First-principles data

Within r²SCAN+rVV10, amorphous 95.8SiO2–4.2P2O5 (mol%) (remark: a learned potential made the glass) is found to have a density of 2.21 g/cm³.
Ag6ZrSc2 (space group C2/m) was studied in r2SCAN, where its states at the Fermi level per eV per atom of its element (Sc 3d) equals 0.80, its states at the Fermi level per eV per atom of its element (Zr 4d) equals 1.07 and its states at the Fermi level per eV per atom of its element (Ag 4d) equals 0.049.
Within r²SCAN+U, MgW2O6 (space group Pmn21) is found to have a formation energy of -2.27 eV/atom.
Within OFR2, Cd2Au4YLa5 (space group I4mm) is found to have a density of states within about 0.4 eV of the Fermi level of 0.934 states/eV per atom.
Ga2Pd6Sr3 (space group Im-3m) was studied in r2SCAN, where its computed band gap equals 0.00 eV.
Within r2SCAN, Au2AgCuZr2Mg2 (space group P-4m2) is found to have a width of hyperbolic range of 0.00 eV and a mean interband ε2 from 800 to 2500 nm of 35.
Within r²SCAN+rVV10, amorphous Sb53Se30S11Te6 (remark: a learned potential made the glass) is found to have a density of 5.371 g/cm³, a Young's modulus of 23.021 GPa, a mean coordination of 2.731, a mean bond length of 2.723 Å and a formation energy of -0.087 eV/atom.
Within r²SCAN+rVV10, Na2MgSnSe4 (space group C2) is found to have a field gradient Vzz (Mg) of -1.72 ×10²¹ V/m², a field gradient's asymmetry (Mg) of 0.96, a quadrupole coupling size (Mg) of 8.29 MHz, a highest NQR line (Mg) of 2.20 MHz, a field gradient Vzz (Sn) of 6.46 ×10²¹ V/m² and a field gradient's asymmetry (Sn) of 0.32.
PrPoCl (space group P4/nmm) was studied in r²SCAN+rVV10, where its nearest neighbours (Pr–Cl) equals 2.99 Å and its nearest neighbours (Pr–Po) equals 3.38 Å.
MoOAsF9 (space group P2_1/c) was studied in r²SCAN+rVV10 shifted to the HSE06 gap, where its refractive index at 589 nm (along b) equals 1.58, its refractive index at 589 nm (at 8° from c) equals 1.59 and its refractive index at 589 nm (nearly perpendicular to the bc plane) equals 1.64.
Within r2SCAN, the (110) surface of AgAl3 (space group P4/nmm) (4.1 Å film) is found to have a work function of 4.48 eV.
CoCaSi4O10 (space group Ccce) (300 K) was studied in r²SCAN+U, where its median speed (heat carriers) equals 2.0 km/s.
Within r2SCAN, Heusler AlCu2Sc is found to have a volume of 14.6 Å³/atom.
Within r²SCAN+U shifted to the HSE06 gap, TiW3P6O24 (space group P1) is found to have a computed onset above band gap of 0.06 eV, an onset of direct absorption at 10 per μm of 3.78 eV, a direct absorption at 589 nm of 0.95 per μm and an efficiency of an ideal solar cell 0.5 μm thick by direct absorption of 23.5 %.
Al6ZnCuLa2 (space group P4mm) was studied in r2SCAN, where its quadrupole coupling size (Zn) equals 0.504 MHz and its highest NQR line (Zn) equals 0.151 MHz.
Within r2SCAN, the 119Sn Mössbauer spectrum of Hf4Ni15Sn (space group P4/mmm) is found to have an isomer shift against CaSnO3 or SnO2 (Sn) of 1.38 mm/s, a quadrupole splitting (Sn) of -0.15 mm/s, a field gradient Vzz (Sn) of 1.76 ×10²¹ V/m² and a field gradient's asymmetry (Sn) of 0.00.
Within HSE06, ZrNiSi (space group P-62m) (remark: doubtful: it includes the strain energy of another functional's geometry) is found to have a formation energy of -0.89 eV/atom.
As_S in SrS3 (space group P-42_1m) (Wyckoff position 2c at (0, 0.5, 0.19), growth conditions giving the defect its lowest formation energy) was studied in r²SCAN with HSE06 band edges (remark: further charges may be stable), where its formation energy with Fermi level at valence band top (charge 0) equals 1.04 eV and its formation energy with Fermi level at valence band top (charge -1) equals 2.37 eV.
luzonite-type In0.25Ga0.75As was studied in r²SCAN+rVV10 and r²SCAN, where its mean electronic permittivity equals 12.05.
brownmillerite In2Ba2O5 was studied in r2SCAN, where its rms displacement along one axis at 298 K (Ba) equals 0.088 Å, its rms displacement along one axis at 298 K (In) equals 0.078 Å and its rms displacement along one axis at 298 K (O) equals 0.102 Å.
Within PET-OMAD-S (machine-learned potential), Sc2SiS (space group R-3m) is found to have an elastic constant C44 of 79.21 GPa, a Poisson's ratio (Hill average) of 0.268, a longitudinal speed of sound in a polycrystal of 6.481 km/s, a transverse speed of sound in a polycrystal of 3.648 km/s and an elastic Debye temperature of 457.8 K.
O_i in NbBiO4 (space group P-1) (in the growth limit that most favours this defect) was studied in r²SCAN with HSE06 band edges (remark: further charges may be stable), where its formation energy with Fermi level at valence band top (charge 0) equals 2.26 eV and its formation energy with Fermi level at valence band top (charge -2) equals 4.75 eV.
Within r2SCAN, PdCuRbSe5 (space group P2_1/m) is found to have a bulk over shear modulus of 1.91, a longitudinal sound speed of 2.93 km/s, a transverse sound speed of 1.63 km/s, a mean sound speed of 1.81 km/s, a Debye temperature of 182 K and a minimum lattice thermal conductivity of 0.39 W/(m K).
SnInTa6 (space group Pm-3) was studied in r2SCAN, where its formation energy equals 0.01 eV/atom.